Calculated properties

| Compound | Space group | Method | Remark | Result |
|---|---|---|---|---|
| YNbN2 | No. 194 | HSE06 + spin-orbit coupling | - | undoped Seebeck coefficient (a, 300 K) 432 μV/K; undoped Seebeck coefficient (a, 600 K) 223 μV/K; undoped Seebeck coefficient (a, 900 K) 146 μV/K; undoped Seebeck coefficient (c, 300 K) -699 μV/K; undoped Seebeck coefficient (c, 600 K) -451 μV/K; undoped Seebeck coefficient (c, 900 K) -362 μV/K |
| VZnCd2Al3 | No. 12 | SevenNet-l3i5 (machine-learned potential) | without LO-TO splitting | highest zone-center phonon 357 cm-1 |